Computed values

When Sr2BeGe2O7 in P-421m is calculated with r2SCAN shifted to the HSE06 gap, the absorption threshold for vertical transitions at α = 1 μm⁻¹ is 5.78 eV, the theoretical onset–gap separation (E_onset − E_gap) is 0.19 eV, the absorption threshold for vertical transitions at α = 10 μm⁻¹ is 6.49 eV, the α at 589 nm (direct transitions only) is 0.00 per μm and the ideal solar cell efficiency for a 0.5 μm thick absorber with direct absorption only is 0.0 %.